Simulation summary

1. D024 ZrPt3, electrons in the conduction band: HSE06 with spin–orbit coupling Seebeck coefficient α for a doping density of 1e+18/cm³ at 900 K 2 μV/K, Seebeck coefficient α for a doping density of 1e+19/cm³ at 900 K 2 μV/K, Seebeck coefficient α for a doping density of 1e+20/cm³ at 900 K 1 μV/K, Seebeck coefficient α for a doping density of 1e+21/cm³ at 900 K -3 μV/K
2. Er2O2(CN2) in P-3m1, No. 164, free holes: HSE06 hybrid DFT Seebeck coefficient α for a doping density of 1e+18/cm³ at 900 K 821 μV/K, Seebeck coefficient α for a doping density of 1e+19/cm³ at 900 K 623 μV/K, Seebeck coefficient α for a doping density of 1e+20/cm³ at 900 K 424 μV/K, Seebeck coefficient α for a doping density of 1e+21/cm³ at 900 K 228 μV/K
3. Ba2SnOF6 in Cc, No. 9, free holes: HSE06 with spin–orbit coupling (remark: The holes are so heavy that they may hop rather than move in bands, which the calculation assumes) Seebeck coefficient α for a doping density of 1e+18/cm³ at 900 K 783 μV/K, Seebeck coefficient α for a doping density of 1e+19/cm³ at 900 K 584 μV/K, Seebeck coefficient α for a doping density of 1e+20/cm³ at 900 K 386 μV/K, Seebeck coefficient α for a doping density of 1e+21/cm³ at 900 K 183 μV/K
4. BaZn(BO3)F in P-6, No. 174, free holes: HSE06 with spin–orbit coupling Seebeck coefficient α for a doping density of 1e+18/cm³ at 900 K 840 μV/K, Seebeck coefficient α for a doping density of 1e+19/cm³ at 900 K 642 μV/K, Seebeck coefficient α for a doping density of 1e+20/cm³ at 900 K 444 μV/K, Seebeck coefficient α for a doping density of 1e+21/cm³ at 900 K 249 μV/K
5. Y3Ag3SnS8 in R-3m, No. 166, electrons in the conduction band: HSE06 with spin–orbit coupling Seebeck coefficient α for a doping density of 1e+18/cm³ at 900 K -545 μV/K, Seebeck coefficient α for a doping density of 1e+19/cm³ at 900 K -380 μV/K, Seebeck coefficient α for a doping density of 1e+20/cm³ at 900 K -194 μV/K
6. SrSe2 in I4/mcm, No. 140, electrons in the conduction band: HSE06 with spin–orbit coupling Seebeck coefficient α for a doping density of 1e+18/cm³ at 900 K -741 μV/K, Seebeck coefficient α for a doping density of 1e+19/cm³ at 900 K -543 μV/K, Seebeck coefficient α for a doping density of 1e+20/cm³ at 900 K -347 μV/K, Seebeck coefficient α for a doping density of 1e+21/cm³ at 900 K -171 μV/K
7. calcium tellurate (CaTeO4) in Pbcn, No. 60, free holes: r2SCAN with spin–orbit coupling (remark: The holes are so heavy that they may hop rather than move in bands, which the calculation assumes) Seebeck coefficient α for a doping density of 1e+18/cm³ at 900 K 854 μV/K, Seebeck coefficient α for a doping density of 1e+19/cm³ at 900 K 656 μV/K, Seebeck coefficient α for a doping density of 1e+20/cm³ at 900 K 458 μV/K, Seebeck coefficient α for a doping density of 1e+21/cm³ at 900 K 262 μV/K
8. 2H-molybdenum disulfide in P63/mmc, No. 194, electrons in the conduction band: r2SCAN with spin–orbit coupling (remark: The undoped crystal's own electrons and holes change the coefficient by 10 μV/K or more up to 10¹⁸ per cm³ at 900 K, and the second set's often at heavier doping and lower temperature too. Those values hang on the gap, and on giving electrons and holes the same relaxation time. r2SCAN usually makes a gap too narrow. HSE06 gives these bands a gap of 1.42 eV) Seebeck coefficient α for a doping density of 1e+18/cm³ at 900 K -598 μV/K, Seebeck coefficient α for a doping density of 1e+19/cm³ at 900 K -571 μV/K, Seebeck coefficient α for a doping density of 1e+20/cm³ at 900 K -376 μV/K, Seebeck coefficient α for a doping density of 1e+21/cm³ at 900 K -185 μV/K
9. Ca2BiO2(AsO4) in Cmc21, electrons: r2SCAN with spin–orbit coupling Seebeck coefficient α for a doping density of 1e+18/cm³ at 900 K -687 μV/K, Seebeck coefficient α for a doping density of 1e+19/cm³ at 900 K -488 μV/K, Seebeck coefficient α for a doping density of 1e+20/cm³ at 900 K -290 μV/K, Seebeck coefficient α for a doping density of 1e+21/cm³ at 900 K -93 μV/K
10. TiGeO4 in P21/c, No. 14, free holes: r2SCAN with spin–orbit coupling Seebeck coefficient α for a doping density of 1e+18/cm³ at 900 K 704 μV/K, Seebeck coefficient α for a doping density of 1e+19/cm³ at 900 K 505 μV/K, Seebeck coefficient α for a doping density of 1e+20/cm³ at 900 K 309 μV/K, Seebeck coefficient α for a doping density of 1e+21/cm³ at 900 K 133 μV/K
11. BaSrS2 in R-3m, No. 166, electrons in the conduction band: r2SCAN with spin–orbit coupling Seebeck coefficient α for a doping density of 1e+18/cm³ at 900 K -645 μV/K, Seebeck coefficient α for a doping density of 1e+19/cm³ at 900 K -447 μV/K, Seebeck coefficient α for a doping density of 1e+20/cm³ at 900 K -253 μV/K, Seebeck coefficient α for a doping density of 1e+21/cm³ at 900 K -93 μV/K
12. Ca2AlSbO6 in P21/c, No. 14, free holes: r2SCAN with spin–orbit coupling Seebeck coefficient α for a doping density of 1e+18/cm³ at 900 K 843 μV/K, Seebeck coefficient α for a doping density of 1e+19/cm³ at 900 K 645 μV/K, Seebeck coefficient α for a doping density of 1e+20/cm³ at 900 K 447 μV/K, Seebeck coefficient α for a doping density of 1e+21/cm³ at 900 K 252 μV/K
13. 2H-barium nickelate in P63/mmc, No. 194, electrons in the conduction band: r2SCAN+U with spin–orbit coupling Seebeck coefficient α for a doping density of 1e+18/cm³ at 900 K -865 μV/K, Seebeck coefficient α for a doping density of 1e+19/cm³ at 900 K -667 μV/K, Seebeck coefficient α for a doping density of 1e+20/cm³ at 900 K -469 μV/K, Seebeck coefficient α for a doping density of 1e+21/cm³ at 900 K -272 μV/K
14. C11H16N2O6Zn in P1, holes: HSE06 with spin–orbit coupling Seebeck coefficient α for a doping density of 1e+18/cm³ at 900 K 789 μV/K, Seebeck coefficient α for a doping density of 1e+19/cm³ at 900 K 590 μV/K, Seebeck coefficient α for a doping density of 1e+20/cm³ at 900 K 392 μV/K, Seebeck coefficient α for a doping density of 1e+21/cm³ at 900 K 195 μV/K
15. Ca3As2P in P-62m, No. 189, electrons in the conduction band: r2SCAN with spin–orbit coupling (remark: The undoped crystal's own electrons and holes change the coefficient by 10 μV/K or more up to 10¹⁹ per cm³ at 300 K, up to 10¹⁹ at 600 K and up to 10²⁰ at 900 K, and the second set's often at heavier doping and lower temperature too. Those values hang on the gap, and on giving electrons and holes the same relaxation time. r2SCAN usually makes a gap too narrow. HSE06 gives these bands a gap of 0.37 eV) Seebeck coefficient α for a doping density of 1e+18/cm³ at 900 K -155 μV/K, Seebeck coefficient α for a doping density of 1e+19/cm³ at 900 K -169 μV/K, Seebeck coefficient α for a doping density of 1e+20/cm³ at 900 K -202 μV/K, Seebeck coefficient α for a doping density of 1e+21/cm³ at 900 K -77 μV/K
16. Ba2MgP2 in Cmc21, No. 36, free holes: HSE06 with spin–orbit coupling Seebeck coefficient α for a doping density of 1e+18/cm³ at 900 K 680 μV/K, Seebeck coefficient α for a doping density of 1e+19/cm³ at 900 K 482 μV/K, Seebeck coefficient α for a doping density of 1e+20/cm³ at 900 K 293 μV/K, Seebeck coefficient α for a doping density of 1e+21/cm³ at 900 K 133 μV/K